At the PBEsol level, Hf1 Li2 Se5 Sr2 (C2/m) shows a lowest q = 0 optical phonon frequency ν_opt (minus sign if imaginary) of 33.29 cm⁻¹. According to SevenNet-l3i5 (machine-learned potential), Cr1 Ti2 (Cmcm) has a lowest q = 0 optical phonon frequency ν_opt (minus sign if imaginary) of 110.3 cm⁻¹. According to r²SCAN, Hg4 S1 Se1 Te2 (P3m1) has a lowest q = 0 optical phonon frequency ν_opt (minus sign if imaginary) of 14.98 cm⁻¹. According to r²SCAN, WC-type NbN (P-6m2) (-2% strain applied along the [11-20] axis) has a lowest q = 0 optical phonon frequency ν_opt (minus sign if imaginary) of 525.9 cm⁻¹.